Computed values

compound, theory, mean linear thermal expansion at 300 K in the full quasi-harmonic approximation by r2SCAN+U [10⁻⁶/K], "share of the other modes' expansion at 300 K that stiffening modes cancel, by r2SCAN+U [%]", observed
perovskite KNiF3, r²SCAN+U, 15.9, 3, "linear thermal expansion coefficient = 16.8 10⁻⁶/K (cubic, single crystal, 275.3 K, from smoothed lattice parameters, X-ray lattice parameter)"